Computed values

a-Ge-Te-Se (35 at.% Te and 30 at.% Se, balance Ge)
functional: r2SCAN+rVV10
remark: a learned potential made the glass; its conductivities tend to be high
Cahill-Pohl minimum thermal conductivity at room temperature: 0.27 W/(m K)
Cahill–Pohl κ_min(T → ∞): 0.28 W/(m K)
P-wave velocity VP: 2.36 km s⁻¹
transverse sound velocity: 1.30 km s⁻¹

a-C:H (26 at.% H, 2.630 g/cc)
functional: r2SCAN+rVV10
remark: a learned potential made the glass; the glass is under strong stress
Cahill-Pohl minimum thermal conductivity at room temperature: 2.0 W/(m K)
Cahill–Pohl κ_min(T → ∞): 5.4 W/(m K)
P-wave velocity VP: 14.1 km s⁻¹
transverse sound velocity: 8.42 km s⁻¹